Calculations on AlZnCaSr [F-43m] with r²SCAN yield a spectral position of the reflectivity minimum of 690 nm and a R at the reflectance dip of 49 %.

With r²SCAN, we obtain for Mg2Cu3P [P63/mmc] a spectral position of the reflectivity minimum of 630 nm and a R at the reflectance dip of 50 %.

Calculations on SnPt2Ba2 [Immm] with r²SCAN yield a spectral position of the reflectivity minimum of 740 nm and a R at the reflectance dip of 44 %.

Calculations on Y2Cu2Au [P4/mbm] with r²SCAN yield a spectral position of the reflectivity minimum of 430 nm and a R at the reflectance dip of 30 %.

Calculations on IrP4 [P21/c] with r²SCAN yield a spectral position of the reflectivity minimum of 570 nm and a R at the reflectance dip of 32 %.

Calculations on ordered SrMg0.5Zn0.5Bi2 [I-4m2] with r²SCAN+rVV10 yield a spectral position of the reflectivity minimum of 690 nm and a R at the reflectance dip of 26 %.

With r²SCAN, we obtain for CoNa2Te2F [P-3m1] a spectral position of the reflectivity minimum of 420 nm and a R at the reflectance dip of 23 %.

Calculations on ZrIr2In7 [I4/mmm] with r²SCAN yield a spectral position of the reflectivity minimum of 420 nm and a R at the reflectance dip of 47 %.

Calculations on Zn3Sc2Y [P4/mmm] with r²SCAN yield a spectral position of the reflectivity minimum of 450 nm and a R at the reflectance dip of 46 %.

With r²SCAN, we obtain for BiZn3Sr3 [P63/m] a spectral position of the reflectivity minimum of 480 nm and a R at the reflectance dip of 45 %.

Calculations on Mg3Ag [P63/mmc] with r²SCAN yield a spectral position of the reflectivity minimum of 560 nm and a R at the reflectance dip of 76 %.

Calculations on Zn2Pt4La2Sr3 [P-3m1] with r²SCAN+rVV10 yield a spectral position of the reflectivity minimum of 400 nm and a R at the reflectance dip of 27 %.

With r²SCAN, we obtain for Zn5IrRh4 [P4/mmm] a spectral position of the reflectivity minimum of 600 nm and a R at the reflectance dip of 41 %.

With r²SCAN, we obtain for Pd4Mg4Ba3 [Immm] a spectral position of the reflectivity minimum of 460 nm and a R at the reflectance dip of 45 %.

Calculations on In4Mg2Sr [I4/mmm] with r²SCAN yield a spectral position of the reflectivity minimum of 700 nm and a R at the reflectance dip of 68 %.

Calculations on La5Cu2Ga3Al15 [I4mm] with r²SCAN yield a spectral position of the reflectivity minimum of 520 nm and a R at the reflectance dip of 57 %.

With r²SCAN, we obtain for Be12Mo [I4/mmm] a spectral position of the reflectivity minimum of 520 nm and a R at the reflectance dip of 36 %.

With r²SCAN, we obtain for Au15AgMg4 [P4/mmm] a spectral position of the reflectivity minimum of 480 nm and a R at the reflectance dip of 50 %.

Calculations on Sn6NiCo [C2/m] with r²SCAN yield a spectral position of the reflectivity minimum of 450 nm and a R at the reflectance dip of 60 %.

Calculations on Al2RhSr [Cmcm] with r²SCAN yield a spectral position of the reflectivity minimum of 390 nm and a R at the reflectance dip of 34 %.

With r²SCAN, we obtain for Cd4Au2Ag [R-3m] a spectral position of the reflectivity minimum of 480 nm and a R at the reflectance dip of 56 %.

Calculations on In2PdBa2 [C2/m] with r²SCAN yield a spectral position of the reflectivity minimum of 410 nm and a R at the reflectance dip of 42 %.

With r²SCAN, we obtain for La2RhIrAs2O2 [P-4m2] a spectral position of the reflectivity minimum of 700 nm and a R at the reflectance dip of 29 %.

With r²SCAN, we obtain for AlPd4Sc5 [P4/mmm] a spectral position of the reflectivity minimum of 420 nm and a R at the reflectance dip of 28 %.

Calculations on GaWMn2 [Fm-3m] with r²SCAN yield a spectral position of the reflectivity minimum of 530 nm and a R at the reflectance dip of 46 %.

With r²SCAN, we obtain for ordered Hf0.25Zr0.75 [P63/mmc] a spectral position of the reflectivity minimum of 740 nm and a R at the reflectance dip of 58 %.

Calculations on ScZrPt2 [Amm2] with r²SCAN yield a spectral position of the reflectivity minimum of 620 nm and a R at the reflectance dip of 47 %.

Calculations on AgNi3La2As4 [P-4m2] with r²SCAN yield a spectral position of the reflectivity minimum of 400 nm and a R at the reflectance dip of 40 %.

Calculations on La4SbTeSe2 [Imma] with r²SCAN+rVV10 yield a spectral position of the reflectivity minimum of 700 nm and a R at the reflectance dip of 14 %.

With r²SCAN, we obtain for CuCa2N2 [I4/mmm] a spectral position of the reflectivity minimum of 680 nm and a R at the reflectance dip of 13 %.

Calculations on TaTi3 [Pmm2] with r²SCAN yield a spectral position of the reflectivity minimum of 420 nm and a R at the reflectance dip of 52 %.

With r²SCAN, we obtain for Zn6Au3La2 [P-62m] a spectral position of the reflectivity minimum of 500 nm and a R at the reflectance dip of 58 %.